crystal & symmetry & theory & unit cell volume [Å³] & number of formula units Z & volume per atom [Å³] \\
\hline
KMoAl2F6 & Fm-3m & MACE-MPA-0 (machine-learned potential) & 804.2 & 4 & 20.11 \\